DFT results

[DFT (r2SCAN)] Ag1 Be2 Pd3 [P4/mmm]: unit cell volume (Z = 1) = 76.44 Å³
[DFT-PBEsol] Ag3 Au1 In2 [P-6m2]: unit cell volume = 110.8 Å³, number of formula units Z = 1, volume per atom = 18.47 Å³
[DFT (r2SCAN)] B12 Mg1 Si2 [Cm]: unit cell volume (Z = 4) = 570.0 Å³
[vdW-DF2] C1 O3 Rb2 [P21/c]: unit cell volume (Z = 4) = 447.8 Å³